SevenNet-0 (machine-learned potential) predicts that Nb2ZrTiSi4 (space group Pm) has a unit-cell volume of 127.6 Å³ and a number of atoms in the cell of 8.
RPBE predicts that Li₂GaAlO₄ (space group C2/m) has a unit-cell volume (16 atoms) of 145.5 Å³.
r2SCAN+rVV10 gives Hf₂CoN (space group Cmcm) a unit-cell volume (16 atoms) of 218.5 Å³ and a volume per atom of 13.66 Å³.
hybrid DFT (HSE06) gives Bi-IV (space group Cmce) a unit-cell volume (16 atoms) of 505.0 Å³.
DFT (r2SCAN) gives CaLaPd₂Sb (space group Imm2) a unit-cell volume of 234.8 Å³ and a number of atoms in the cell of 10.
PET-MAD-S 1.6 (machine-learned potential) predicts that Sc5Ru (space group C2/m) has a unit-cell volume (Z = 2) of 265.7 Å³ and a volume per atom of 22.14 Å³.
DFT (r2SCAN) gives SrLaScO₄ (space group I4mm) a unit-cell volume (Z = 2) of 204.3 Å³.
PET-OMAD-S (machine-learned potential) predicts that Ge₂N₂O (space group Cmc2₁) has a unit-cell volume of 276.4 Å³ and a number of formula units Z of 4.